Formula; Space group; Functional; Formation energy [eV/atom]; measured
aluminium antimonide; Pa-3; r²SCAN; -0.14; AlSb (sphalerite, F-43m): formation enthalpy -12.44 kcal/mol (298 K, extrapolated from 800 K with constant ΔCp, solid-electrolyte emf)
Al2Mo; I4/mmm; RPA@r²SCAN; -0.10; -